| Compound | Symmetry | Method | Unit cell volume [Å³] | Number of formula units Z |
|---|---|---|---|---|
| Cu2Zn7Se8 | Imm2 | DFT (r2SCAN) | 745.6 | 2 |
| TiTaW$_{2}$ | Cmm2 | DFT (r2SCAN) | 132.8 | 2 |